Simulation summary

Q: What does DFT-r2SCAN give for Cu2Mg3Si4O14 (space group C2/c, No. 15)?
A: The hole mass parallel to the c-axis is 3.2 mₑ and the hole effective mass along [010] is 47 mₑ.

Q: What does DFT-r2SCAN give for BaMgO2 (space group P4/nmm, No. 129)?
A: The hole effective mass in the ab plane is 1.0 mₑ.

Q: What does r2SCAN+rVV10 give for C14H10N4S2 (space group P21/c, No. 14)?
A: The m*_h (16° off [10−1]) is 6.2 mₑ, the hole effective mass at 25° from the a* axis is 7.4 mₑ and the hole effective mass along [010] is 50 mₑ.

Task: estimate the r2SCAN+rVV10 result for AgSbSe2 (space group C2/c, No. 15).
Answer: m*_h (18° off [101]) 0.39 mₑ, hole effective mass along [010] 0.68 mₑ and m*_h (20° off [10−1]) 1.2 mₑ

Task: estimate the DFT-r2SCAN result for Ba3Lu4O9 (space group R32).
Answer: hole effective mass in the ab plane 6.0 mₑ and hole mass parallel to the c-axis 1.7 mₑ

Task: estimate the DFT-r2SCAN result for Tl2PbOsO6 (space group R-3, No. 148).
Answer: hole effective mass in the ab plane 0.35 mₑ and hole mass parallel to the c-axis 0.45 mₑ

Task: estimate the DFT-r2SCAN result for K4ZnSi2O7 (space group P-1, No. 2).
Answer: m*_h (8° off [011]) 3.5 mₑ and m*_h (21° off [110]) 16 mₑ

Q: What does r2SCAN+rVV10 give for C16H24MgN2O8 (space group P-1, No. 2)?
A: The m*_h (10° off [1−1−1]) is 18 mₑ.

Q: What does r2SCAN+rVV10 give for CsCaSmCl6 (space group P-31c)?
A: The hole effective mass in the ab plane is 6.0 mₑ and the hole mass parallel to the c-axis is 6.4 mₑ.

Task: estimate the r2SCAN+rVV10 result for CsSmSnS3 (space group P21/m, No. 11).
Answer: hole effective mass along [010] 0.64 mₑ and m_h* along [101] 2.1 mₑ

Q: What does r2SCAN+rVV10 give for C7H13ClOPdS (space group P-1)?
A: The valence-band hole effective mass at an angle of 3° to a is 4.8 mₑ and the hole effective mass at 3° from the c axis is 30 mₑ.

Q: What does DFT-r2SCAN give for Mg(HSeO3)2 (space group P21/c, No. 14)?
A: The hole effective mass along [010] is 4.6 mₑ, the hole effective mass at 12° from the a* axis is 9.1 mₑ and the hole effective mass at 12° from the c axis is 26 mₑ.